First-principles data

Crystal; Symmetry; Theory; Result
hexagonal intermetallic CaGa2; P63/mmc; r²SCAN; "average volume of calcium atoms by Bader partitioning 13.9 Å^3; average volume of gallium atoms by Bader partitioning 24.6 Å^3"
Na2GaAlTe4; I-4; r2SCAN+rVV10; "average volume of sodium atoms by Bader partitioning 11.4 Å^3; average volume of gallium atoms by Bader partitioning 17.6 Å^3; average volume of aluminum atoms by Bader partitioning 8.2 Å^3; average volume of tellurium atoms by Bader partitioning 53.6 Å^3"
YMg4Pt5; P4/mmm; r²SCAN; "average volume of yttrium atoms by Bader partitioning 13.3 Å^3; average volume of magnesium atoms by Bader partitioning 5.3 Å^3; average volume of platinum atoms by Bader partitioning 26.6 Å^3"
hexagonal Ti3Zr3Ge2Si; P-62m; r²SCAN; "average volume of zirconium atoms by Bader partitioning 16.3 Å^3; average volume of titanium atoms by Bader partitioning 12.6 Å^3; average volume of germanium atoms by Bader partitioning 25.3 Å^3; average volume of silicon atoms by Bader partitioning 24.2 Å^3"